Computed values

[PBE+U] fluorite TbO2 in Fm-3m, 4f electrons in the valence: local spin moment on Tb = 6.18 Bohr magnetons; vs experimental value: ordered moment 6.25 μB (for Tb)